Calculated properties

Formula & Space group & Theory & Result \\
\hline
Ti$_{2}$Mn$_{2}$Sn & #65 & r²SCAN+SOC & orbital moments (spins along b, Ti) -0.015 μB; orbital moments (spins along a, Sn) 0.000 μB \\
V$_{3}$PdAu & #107 & r²SCAN+SOC & orbital moments (spins along c, Pd) 0.003 μB; orbital moments (spins along [1 −1 0], Pd) 0.000 μB \\